Crystal & Space group & Case & Method & Remark & Result & measured \\
\hline
La6RuIr2Pt & R3 & - & DFT-r2SCAN & - & interband ε$_2$ at 0.5 eV 45; interband ε$_2$ at 0.75 eV 33; interband ε$_2$ at 1 eV 30; interband ε$_2$ at 1.25 eV 24; interband ε$_2$ at 1.5 eV 22; interband ε$_2$ at 2 eV 18 & - \\
GaBa$_4$SbO$_8$ & Cmmm, No. 65 & at 600 K & DFT-r2SCAN & - & 50% quantile of the κ$_L$-weighted phonon frequency distribution for a 100 nm grain size 60 cm^-1; 90% quantile of the κ$_L$-weighted phonon frequency distribution for a 100 nm grain size 362 cm^-1 & - \\
Ti$_4$C$_2$BiAs & P$\bar{6}$m2, No. 187 & - & DFT-r2SCAN & - & mean Bader charge on titanium atoms 1.54 e; mean Bader charge on carbon atoms -2.09 e; mean Bader charge on bismuth atoms -0.79 e; mean Bader charge on arsenic atoms -1.21 e & - \\
SnIn$_5$Sb$_3$Te & P1, No. 1 & - & r2SCAN+rVV10 & - & calculated density 5.60 g/cm^3; E$_{hull}$ (compound itself excluded from the hull) 10 meV per atom; energy of cohesion 2.96 eV/atom & - \\
BiAgBa$_2$ & Fm$\bar{3}$m, No. 225 & at 300 K & r2SCAN+rVV10 & - & κ$_{ph}$ 1.1 W/mK; isotopically pure lattice thermal conductivity 1.1 W/mK; lattice thermal conductivity κ$_L$ for 100 nm grains 0.95 W/mK; phononic thermal diffusivity 0.98 mm²/s; constant-volume heat capacity 1.13 MJ/(m³ K); heat-capacity-weighted anharmonic phonon linewidth as a percentage of frequency 3.7 & - \\
ZnMg$_5$Te$_6$ & P$\bar{3}$1m, No. 162 & -1% uniaxial strain along [0001] & DFT-r2SCAN & - & lowest optical phonon frequency at Γ (imaginary shown as negative) 45.97 cm^-1 & - \\
FeLaSiH & Pnma, No. 62 & - & PBEsol+DMFT at 600 K with a fixed double counting & - & minimum of the magnetic-ion character at the VBM and at the CBM (DMFT, 0 if gapless or if the gap is set by a wide band) 0.00 % & - \\
Co2HfGa & P4/mmm & -3% biaxial strain in the (001) plane & DFT-HSE06 & - & lowest optical phonon frequency at Γ (imaginary shown as negative) 107.6 cm^-1 & - \\
Tl$_2$LaNaI$_6$ & R3, No. 146 & - & vdW-DF-C09 & doubtful: it relaxed to a cell whose proportions differ from the given one's by over 8% & formation energy from the elements -1.6 eV/atom & - \\
CrZr3Se8 & R-3m & - & r2SCAN+rVV10 & - & formation energy from the elements -1.3 eV/atom & - \\
BeS & P63mc & - & r2SCAN shifted to the HSE06 gap & - & photon energy at which the direct absorption coefficient reaches 1 μm⁻¹ 5.92 eV; calculated offset of the absorption onset above the band gap 1.72 eV; photon energy at which the direct absorption coefficient reaches 10 μm⁻¹ 6.71 eV; direct optical absorption coefficient α at λ = 589 nm 0.00 per μm; ideal solar cell efficiency for a 0.5 μm thick absorber with direct absorption only 0.0 % & - \\
hexagonal tungsten disilicide & - & - & DFT-HSE06 & - & calculated bandgap 0.4 eV & WSi2 (hexagonal, P6222): band gap 0.4 eV (film, from temperature dependence of resistivity, resistivity versus temperature) \\
In7GaBi2 & C2/c & - & r2SCAN+rVV10 & - & gallium electric field gradient (V$_{zz}$) -1.44 ×10²¹ V/m²; EFG asymmetry parameter η at the Ga site 0.00; Ga quadrupolar coupling constant C$_Q$ (absolute value) 5.95 MHz; highest NQR transition frequency for Ga 2.98 MHz; bismuth electric field gradient (V$_{zz}$) -14.4 ×10²¹ V/m²; EFG asymmetry parameter η at the Bi site 0.84 & - \\
GdLa$_7$O$_{12}$ & I2$_1$2$_1$2$_1$, No. 24 & - & DFT-r2SCAN & - & occupation n_5d per La atom 1.2; centroid of the occupied La 5d PDOS (E$_{VBM}$ = 0) -1.62 eV; occupation n_4f per La atom 0.2; centroid of the occupied La 4f PDOS (E$_{VBM}$ = 0) -0.77 eV; occupation n_5d per Gd atom 1.2; centroid of the occupied Gd 5d PDOS (E$_{VBM}$ = 0) -1.58 eV & - \\
CuInTe$_2$ (copper indium telluride) & I$\bar{4}$2d, No. 122 & -1.5% biaxial strain in the (110) plane & DFT-PBEsol & - & lowest optical phonon frequency at Γ (imaginary shown as negative) 45.83 cm^-1 & - \\
Zn$_{11}$MgCa & C2/m, No. 12 & - & DFT-r2SCAN & - & Ca 3d projected DOS at the Fermi level (states/eV per Ca atom) 0.62; Zn 3d projected DOS at the Fermi level (states/eV per Zn atom) 0.006 & - \\
rhombohedral bismuth(III) selenide & - & N$_{Se}$, site 6c at 0 0 0.21 & r2SCAN+rVV10 with HSE06 band edges & further charges may be stable & E(3+/-) - E$_{VBM}$ 0.04 eV; E$_{CBM}$ - E(3+/-) 0.78 eV & - \\
LaP$_5$ (lanthanum pentaphosphide) & P2$_1$/m, No. 11 & - & DFT-r2SCAN & - & Fröhlich polaron coupling constant for holes 0.439; binding energy of the hole polaron 9.9 meV; polaron effective mass m$_p$* (holes) 0.68 m0; averaged LO-phonon energy E$_{LO}$ 22 meV & - \\
NdFe6Ga6 & Immm & compare: mixture & DFT-PBEsol & 4f moments left out & maximum atomic moment m$_{max}$ at the PBEsol level 1.91 μ_B & - \\
Ti2RhGa2 & P4/mbm & - & DFT-r2SCAN & - & mean Bader charge on titanium atoms 1.35 e; mean Bader charge on rhodium atoms -1.16 e; mean Bader charge on gallium atoms -0.77 e & - \\
Ba$_7$Cl$_2$F$_{12}$ & P$\bar{6}$, No. 174 & n-type conduction & r2SCAN + spin-orbit coupling & - & S at carrier concentration 1e+18 cm⁻³ and T = 300 K -442 uV/K; S at carrier concentration 1e+19 cm⁻³ and T = 300 K -249 uV/K; S at carrier concentration 1e+20 cm⁻³ and T = 300 K -90 uV/K & - \\
Fe2P-type Pd$_2$Ge & - & - & DFT-r2SCAN & - & lowest optical phonon frequency at Γ (imaginary shown as negative) 55.34 cm^-1 & - \\
HfZrN2 & Pmma & - & PET-OMAD-S (machine-learned potential) & - & lowest optical phonon frequency at Γ (imaginary shown as negative) 122.4 cm^-1 & - \\
FeMnV & P4/nmm, No. 129 & - & MACE-MPA-0 (machine-learned potential) & without LO-TO splitting & highest optical phonon frequency at Γ 276 cm^-1 & - \\
BiSb$_3$Te$_6$ & R$\bar{3}$m, No. 166 & - & r2SCAN + spin-orbit coupling & The undoped crystal's own electrons and holes change the coefficient by 10 μV/K or more up to 10¹⁸ per cm³ at 300 K, up to 10¹⁹ at 600 K and up to 10²⁰ at 900 K, and the second set's often at heavier doping and lower temperature too. Those values hang on the gap, and on giving electrons and holes the same relaxation time. r2SCAN usually makes a gap too narrow. HSE06 gives these bands a gap of 0.14 eV & number density of carriers of each sign without doping at 300 K 1.1e+18 cm^-3; number density of carriers of each sign without doping at 600 K 1.2e+19 cm^-3; number density of carriers of each sign without doping at 900 K 3.6e+19 cm^-3 & - \\
ZnSiO$_3$ (zinc metasilicate) & Pm$\bar{3}$m, No. 221 & - & MACE-MPA-0 (machine-learned potential) & - & bulk elastic modulus 218 GPa & ZnSiO3 (high-pressure P21/c clinopyroxene): bulk modulus 68 GPa (K0 of high-pressure phase) \\
Ba$_3$(AsO$_4$)$_2$ (barium orthoarsenate) & R$\bar{3}$m, No. 166 & As$_{i}$, in the growth that favours it most & r2SCAN with HSE06 band edges & - & formation energy ΔE$_f$ with the Fermi level at the center of the bandgap 4.16 eV & - \\
copper magnesium manganese oxide CuMgMn$_4$O$_8$ & P1, no. 1 & - & r2SCAN+U & - & stiffness matrix element C$_{11}$ 294 GPa; stiffness matrix element C$_{12}$ 85.7 GPa; stiffness matrix element C$_{13}$ 118 GPa; stiffness matrix element C$_{22}$ 259 GPa; stiffness matrix element C$_{23}$ 130 GPa; stiffness matrix element C$_{33}$ 197 GPa & - \\
AlHg$_2$KSe$_4$ & I222, No. 23 & - & r2SCAN+rVV10 & - & centroid of the occupied Se 4p PDOS (E$_{VBM}$ = 0) -1.77 eV & - \\
MnMg$_2$F$_6$ & P$\bar{3}$1m, No. 162 & - & r2SCAN+U & - & formation energy from the elements -3.5 eV/atom & - \\
hafnon (hafnium orthosilicate) & - & N$_{O}$ & r2SCAN with HSE06 band edges & - & E(0/-) - E$_{VBM}$ 2.61 eV; E$_{CBM}$ - E(0/-) 4.64 eV & - \\
Mn6Ga5Al & Cmmm & - & DFT-r2SCAN & - & electronic density of states at the Fermi level N(E$_F$) 0.32 per eV per atom & - \\